{"compound": "GaAl4Se4S4", "space_group": "F-43m", "method": "r²SCAN+rVV10", "conventional cell volume [Å³]": 1071, "number of atoms in the cell": 52}
{"compound": "orthorhombic perovskite magnesium titanate", "method": "r2SCAN meta-GGA", "conventional cell volume [Å³]": 196.8, "number of atoms in the cell": 20}